DFT results

gamma2-Cr5Al8 was studied in r²SCAN, where its net magnetic moment equals 1.86 μB per formula unit.